{"formula": "orthorhombic LuWB4", "sg": "Pbam", "case": "temperature: 600, bands: hse06, carriers: holes, doping: 19", "xc": "AMSET without the carriers' screening of phonons (r2SCAN's bands fitted to HSE06's, with spin-orbit coupling)", "thermoelectric power from AMSET for 10¹⁹ holes/cm³ at 600 K [μV/K]": 370, "AMSET power factor S²σ at optimal hole doping at 600 K [μW/(cm K²)]": 79.0, "doping-optimised p-type AMSET power factor along the most favourable axis at 600 K [μW/(cm K²)]": 200.8, "ratio of the maximum p-type power factor along the best axis to the worst-axis power factor at the same carrier concentration (AMSET, 600 K)": 25.2, "dimensionless figure of merit at 600 K, optimized over hole concentration, for an assumed phonon thermal conductivity": 2.08}
{"formula": "triclinic AgAuAs2Te2", "sg": "P-1", "xc": "AMSET without the carriers' screening of phonons (r2SCAN's bands fitted to HSE06's, with spin-orbit coupling)", "thermoelectric power from AMSET for 10¹⁹ holes/cm³ at 600 K [μV/K]": 396}
{"formula": "CuGaGeTe4", "sg": "I-4", "xc": "AMSET without the carriers' screening of phonons (r2SCAN's bands fitted to HSE06's, with spin-orbit coupling)", "thermoelectric power from AMSET for 10¹⁹ holes/cm³ at 600 K [μV/K]": 351, "polar optical phonon scattering rate of holes in the pure crystal at 600 K [per ps]": 31.2}
{"formula": "monoclinic Hg2WO4 (mercurous tungstate)", "sg": "C2/c", "case": "temperature: 600, bands: hse06, carriers: holes, doping: 19", "xc": "AMSET without the carriers' screening of phonons (r2SCAN's bands fitted to HSE06's, with spin-orbit coupling)", "thermoelectric power from AMSET for 10¹⁹ holes/cm³ at 600 K [μV/K]": 412, "AMSET power factor S²σ at optimal hole doping at 600 K [μW/(cm K²)]": 3.1, "doping-optimised p-type AMSET power factor along the most favourable axis at 600 K [μW/(cm K²)]": 5.8, "ratio of the maximum p-type power factor along the best axis to the worst-axis power factor at the same carrier concentration (AMSET, 600 K)": 3.5, "dimensionless figure of merit at 600 K, optimized over hole concentration, for an assumed phonon thermal conductivity": 0.17}